Calculated properties

Within DFT (PBEsol), Au2InSn (Pm) is found to have a cell volume V (Z = 1) of 83.79 Å³.

Within PBE+D3(BJ), arsenic triselenide (As2Se3) (C2/m) is found to have a unit cell volume of 457.6 Å³, a number of atoms in the cell of 20 and a volume per atom of 22.88 Å³.

In4As3N (P-43m) was studied in rVV10, where its unit-cell volume (8 atoms) equals 209.1 Å³ and its volume per atom equals 26.14 Å³.

ScHfRuFe (F-43m) was studied in AM05, where its cell volume equals 246.0 Å³ and its number of atoms in the cell equals 16.

Within DFT (PBEsol), BaHfPd2Sb2 (P-3m1) is found to have a unit cell volume of 143.2 Å³, a number of formula units Z of 1 and a volume per atom of 23.86 Å³.

ordered Sn0.375Si0.625 (Pmm2) was studied in GFN1-xTB (tight binding), where its volume of the conventional unit cell (8 atoms) equals 203.8 Å³.

HfTaVC2 (C2) was studied in HISS+SOC, where its volume of the conventional unit cell (Z = 2) equals 127.8 Å³.

In4AlN2Sb3 (R3m) was studied in DFT (PBE), where its cell volume (hexagonal axes) equals 787.7 Å³, its number of atoms in the cell equals 30 and its volume per atom equals 26.26 Å³.

Within DFT (PBEsol), ordered La2Te2.75S0.25 (C2) is found to have a volume of the conventional unit cell of 1554 Å³ and a number of atoms in the cell of 40.

InGaO3 (I4/mcm) was studied in DFT (PBEsol), where its cell volume equals 216.5 Å³ and its number of atoms in the cell equals 20.

Within DFT (PBE), SrAl4 (I4/mmm) is found to have a volume of the unit cell (Z = 2) of 224.4 Å³.

K5AuAsP (P63mc) was studied in DFT (PBEsol), where its unit cell volume (Z = 2) equals 520.5 Å³ and its volume per atom equals 32.53 Å³.

PtCd2 (Fm-3m) was studied in hybrid DFT (HSE06), where its unit-cell volume equals 263.3 Å³ and its number of formula units Z equals 4.

Pb4C3Ge (Amm2) was studied in MACE-MPA-0 (machine-learned potential), where its unit-cell volume equals 348.9 Å³ and its number of atoms in the cell equals 16.

Ba3Sr3Pb2S2 (P-4m2) was studied in DFT (PBE), where its cell volume V equals 408.8 Å³, its number of formula units Z equals 1 and its volume per atom equals 40.88 Å³.

HfIr2 (P63/mmc) was studied in DFT (PBE), where its volume of the unit cell (12 atoms) equals 202.1 Å³ and its volume per atom equals 16.84 Å³.

beta-tin Si (I41/amd) was studied in DFT (PBEsol), where its volume of the conventional unit cell (4 atoms) equals 60.14 Å³.

Within r²SCAN+rVV10, Bi4Te (P3m1) is found to have a conventional cell volume of 525.9 Å³, a number of atoms in the cell of 15 and a volume per atom of 35.06 Å³.

Within DFT (LDA), SnGe3O8 (Cmmm) is found to have a volume of the conventional unit cell of 236.3 Å³ and a number of formula units Z of 2.

Within r²SCAN+rVV10, Cd4SiAs4 (I41/amd) is found to have a unit-cell volume of 861.5 Å³ and a number of atoms in the cell of 36.

BaLaIn6 (Pmm2) was studied in DFT (r2SCAN), where its unit cell volume equals 235.0 Å³ and its number of atoms in the cell equals 8.

Within r²SCAN+U+rVV10, CrWF7 (P42/mmc) is found to have a unit-cell volume of 294.8 Å³ and a number of atoms in the cell of 18.

Within BEEF-vdW, Mo2NbVSe8 (Pmm2) is found to have a unit cell volume of 267.1 Å³, a number of atoms in the cell of 12 and a volume per atom of 22.26 Å³.

Ti3N3F2 (I4/mmm) was studied in DFT (r2SCAN), where its unit cell volume equals 169.8 Å³ and its number of formula units Z equals 2.